Calculated properties

Q: What does r²SCAN give for Ca₃Ga₅ (space group Cmcm, #63)?
A: The mean phonon frequency ⟨ω⟩ for Ca atoms is 161 cm-1 and the mean phonon frequency ⟨ω⟩ for Ga atoms is 136 cm-1.

Task: estimate the r²SCAN result for Ba4Ir3NbO12 (space group R-3m) (at 300 K).
Answer: intragranular κ_lat along the a axis (grain size 100 nm) 3.0 W/(m K), lattice contribution to the thermal conductivity along b within one grain of size 100 nm 3.0 W/(m K) and single-grain lattice thermal conductivity κl (c axis, 100 nm grain) 4.2 W/(m K)

Q: What does HSE give for ordered Rb₀.₅Na₂.₅As (space group Immm, #71)?
A: The atomic volume is 32 A^3/atom.

Q: What does r²SCAN give for TiPd₇Cu₄ (space group P-3m1, #164)?
A: The ⟨V_Bader⟩(Ti) is 9.0 Å³, the ⟨V_Bader⟩(Pd) is 16.1 Å³ and the ⟨V_Bader⟩(Cu) is 11.3 Å³.